{"formula": "calcium yttrium arsenide Ca3YAs3", "sg": "P2_13", "xc": "r²SCAN", "E_g (r2SCAN, no SOC) [eV]": 1.36}
{"formula": "Ca3InP3", "sg": "Pnma", "case": "Cr on In's site", "xc": "r2SCAN with HSE06 band edges", "zero-phonon line for electron capture in charge state 0 [eV]": 0.85, "relaxation energy E_rel (electron capture, initial charge 0) [eV]": 0.35, "mean phonon energy E_ph for capture of an electron by the 0 charge state [meV]": 32, "lower limit of the Huang-Rhys parameter for electron capture at q = 0": 10.9, "classical barrier for nonradiative electron capture in the 0 charge state [eV]": 0.18, "E_em (radiative e⁻ capture, initial charge 0) [eV]": 0.50}
{"formula": "cesium sodium gold oxide CsNa2AuO2", "sg": "Pnnm", "xc": "r²SCAN", "first-neighbor distance r(Au–O) [angstrom]": 2.01, "first-neighbor distance r(Na–O) [angstrom]": 2.26, "first-neighbor distance r(Cs–O) [angstrom]": 3.20}
{"formula": "Tl6TeO6", "sg": "R-3", "xc": "r²SCAN", "single-crystal elastic constant C15 [GPa]": -3.2}
{"formula": "spinel MgSc2Se4", "sg": "Fd-3m", "case": "Se vacancy, in the growth that favours it most", "xc": "r2SCAN with HSE06 band edges", "remark": "further charges may be stable", "defect formation energy at mid-gap [eV]": 0.62}
{"formula": "PdPb2/AlGaN2(000-1) interface", "xc": "r²SCAN", "specific interface energy γ_i [J/m²]": 1.92}
{"formula": "Ag2H6N2IBr", "sg": "Pm", "xc": "HSE03", "theoretical lowest direct bandgap [eV]": 3.123}
{"formula": "gadolinium zinc gallium germanide GdZnGaGe2", "sg": "P3m1", "xc": "r²SCAN", "remark": "the magnetic order is undecided", "largest local moment [Bohr magnetons]": 7.03, "magnetization [T]": 0.79, "absolute value of the spin polarization at E_F [%]": 54, "magnetic energy difference ΔE = E_other − E_FM (lowest-energy other order) [meV per magnetic atom]": 1}
{"formula": "cubic Na2S(110) on cubic LaAlO3(110)", "xc": "r2SCAN+rVV10 with HSE06 band edges", "band offset VBM(Na2S) − VBM(LaAlO3) [eV]": 1.35, "band offset CBM(Na2S) − CBM(LaAlO3) [eV]": 0.06}
{"formula": "Pm-3m Ni3Ge(110) on F-43m ZnSe(110)", "xc": "r2SCAN+rVV10 with HSE06 band edges", "remark": "this method failed a lab check: a barrier's change between two metals on one substrate", "n-type SBH [eV]": 0.96, "p-type SBH [eV]": 1.38}
{"formula": "VOBrCl", "sg": "C2", "xc": "r2SCAN+U+rVV10", "exfoliation energy (E_exf) [meV/Å²]": 14.9, "E_exf per atom [meV atom⁻¹]": 49, "ionisation energy of the monolayer [eV]": 7.36, "single-layer electron affinity [eV]": 5.45}
{"formula": "calcium zinc phosphide CaZnP", "sg": "C2/m", "xc": "r²SCAN", "hole Fröhlich polaron binding energy [meV]": 33, "electron polaron binding energy (Fröhlich model) [meV]": 25}
{"formula": "C21N", "sg": "P-1", "xc": "r2SCAN+rVV10", "formation energy [eV per atom]": 0.04}
{"formula": "Cr-Ni-Zn compound CrNi2Zn", "sg": "P4/mmm", "xc": "r²SCAN", "ratio of absorption cross-section to particle volume for a small sphere suspended in water at wavelengths of 400 to 700 nm [μm²/μm³]": 12, "ratio of absorption cross-section to particle volume for a small sphere suspended in water at wavelengths of 700 to 1350 nm [μm²/μm³]": 2.5}
{"formula": "Ga4Sb3As", "sg": "I-42m", "xc": "r2SCAN+SOC", "depth of the split-off band below the valence-band maximum [eV]": 0.61, "SOC-induced valence-band spin splitting [meV]": 0.00, "magnitude of the conduction-band spin splitting [meV]": 0.00}
{"formula": "Pt-Cu-Au-Zn compound PtCuAuZn", "sg": "Pmmm", "xc": "r²SCAN", "worst-axis ρ_0λ [×10⁻¹⁶ Ω m²]": 24.9}
{"formula": "C6H14O6", "sg": "P21", "xc": "r2SCAN+rVV10 shifted to the HSE06 gap", "direct-transition absorption onset at α = 1 × 10⁴ cm⁻¹ [eV]": 7.31, "theoretical energy difference ΔE (absorption onset minus band gap) [eV]": 0.19, "direct-transition absorption onset at α = 10 × 10⁴ cm⁻¹ [eV]": 8.60, "α at 589 nm (direct transitions only) [per μm]": 0.00, "ideal solar cell efficiency for a 0.5 μm thick absorber with direct absorption only [%]": 0.0}
{"formula": "hafnium tungsten silicide Hf2WSi6", "sg": "C222", "xc": "PBEsol", "lowest zone-center optical phonon frequency (negative if imaginary) [cm⁻¹]": 90.47, "electron-phonon coupling strength λ": 0.250, "electronic mean free path at T = 300 K [nm]": 14.79}
{"formula": "cesium lithium neptunium iodide Cs2LiNpI6", "sg": "R-3m", "xc": "r2SCAN+U", "first-neighbor distance r(Li–I) [angstrom]": 2.97, "first-neighbor distance r(Np–I) [angstrom]": 3.10, "first-neighbor distance r(Cs–I) [angstrom]": 4.27}
{"formula": "Rb2AlH4F", "sg": "P4/mmm", "xc": "AFQMC on the volume (against r2SCAN)", "relative change in cell volume on going from DFT to auxiliary-field QMC [%]": -2.3}
{"formula": "Cu2Ga2Se3S", "sg": "C2", "case": "Pm at the Cu position (Pm_{Cu})", "xc": "r2SCAN with HSE06 band edges", "remark": "further charges may be stable", "0–0 transition energy for hole capture starting from charge state 0 [eV]": 1.20, "lattice relaxation energy for hole capture by the 0 charge state [eV]": 0.47, "mean energy of the phonons coupled to hole capture by a centre of charge 0 [meV]": 20, "Huang–Rhys factor (lower bound) for hole capture in the 0 charge state": 23.0, "classical barrier for nonradiative hole capture in charge state 0 [eV]": 0.29, "luminescence band maximum for radiative capture of a hole by the defect with charge 0 [eV]": 0.73}
{"formula": "Sm-Cu-Pb compound SmCuPb", "sg": "P6_3mc", "xc": "r²SCAN", "6p-projected electron count per Pb site in the occupied bands": 3.2, "E_F-referenced center of mass of the occupied Pb 6p partial DOS [eV]": -2.51}
{"formula": "potassium beryllium phosphide KBe4P3", "sg": "P-43m", "xc": "r²SCAN", "theoretical E_g [eV]": 0.00}
{"formula": "cobalt ruthenium iridium oxide CoRuIr2O8", "sg": "Cmmm", "xc": "r2SCAN+U", "volume per atom [Å³ per atom]": 10.5}